crystal	space group	method	result
cesium cobalt oxide (Cs2Co2O5)	P21	r2SCAN+U	cell volume 381.4 Å³; number of formula units Z 2
Al2PSb	P3m1	DFT (PBEsol)	unit cell volume 98.36 Å³; number of formula units Z 1
cubic Laves phase SrPd2	-	PET-OMat-S (machine-learned potential)	unit cell volume 499.8 Å³; number of formula units Z 8
intermetallic TiVFe2Co4	P4/mmm	r2SCAN meta-GGA	unit cell volume (8 atoms) 96.08 Å³
ZnB12O14(OH)10	P21/c	HSEsol	unit cell volume (Z = 2) 823.4 Å³; volume per atom 8.760 Å³
GeSi2	C2/c	PET-OMat-S (machine-learned potential)	conventional cell volume 513.9 Å³; number of formula units Z 8
Al2NP	P-6m2	MACE-MPA-0+D3(BJ) (machine-learned potential)	unit cell volume 62.72 Å³; number of atoms in the cell 4
NiCuZnAl	Cmm2	SG4	unit-cell volume 97.16 Å³; number of atoms in the cell 8
intermetallic ScNb3Zr2	P-62m	SevenNet-l3i5 (machine-learned potential)	volume of the unit cell (6 atoms) 125.6 Å³
intermetallic TiW7	P2/m	DFT (PBE)	conventional cell volume (8 atoms) 128.5 Å³; volume per atom 16.06 Å³
HfPdNiAl	F-43m	r2SCAN meta-GGA	unit cell volume (16 atoms) 241.9 Å³
cadmium iridium fluoride (CdIrF6)	R-3	DFT-LDA	volume of the unit cell (hexagonal axes) 289.0 Å³; number of formula units Z 3; volume per atom 12.04 Å³
strontium phosphide (SrP)	P-6m2	DFT (PBEsol)	volume of the unit cell 110.2 Å³; number of atoms in the cell 4
iron copper phosphide (FeCuP)	P4/nmm	r2SCAN meta-GGA	unit-cell volume 71.29 Å³; number of formula units Z 2
intermetallic CdRh2In	Fm-3m	PET-OMAD-S (machine-learned potential)	cell volume (Z = 4) 256.6 Å³; volume per atom 16.04 Å³
intermetallic Au3Cd	Pm-3m	MS-B86bl	volume of the conventional unit cell (4 atoms) 70.88 Å³